Computed values

crystal, space group, case, method, defect formation enthalpy with the Fermi energy at midgap [eV]
AgGaS2, Pna21, "interstitial S, in the growth that favours it most", r2SCAN with HSE06 band edges, 1.51